With r2SCAN, we obtain for Sr3Zn2O5 (space group Immm) a unit-cell volume of 289.3 Å³ and a number of formula units Z of 2.
Calculations on Cu4SiAs3P5 (space group P-1) with HSE06 yield a volume of the unit cell of 458.1 Å³, a number of formula units Z of 2 and a volume per atom of 17.62 Å³.
With r2SCAN, we obtain for tetragonal calcium disilicide a unit cell volume of 245.4 Å³ and a number of formula units Z of 4.
With MACE-MPA-0 (machine-learned potential), we obtain for YTiInGa (space group F-43m) (remark: not the ground state) a unit cell volume (16 atoms) of 346.0 Å³.
With PBEsol, we obtain for rock-salt HfC (space group Fm-3m) a volume of the conventional unit cell of 97.93 Å³ and a number of atoms in the cell of 8.
Calculations on V3Re (space group Pm-3n) with PBE yield a conventional cell volume of 111.4 Å³, a number of atoms in the cell of 8 and a volume per atom of 13.92 Å³.
Calculations on EuTiO3 (space group Pm-3m) with PBEsol yield a unit cell volume of 58.36 Å³ and a number of formula units Z of 1.
With SevenNet-l3i5 (machine-learned potential), we obtain for pyrophanite (manganese titanate) a unit-cell volume (hexagonal axes) of 337.8 Å³ and a number of atoms in the cell of 30.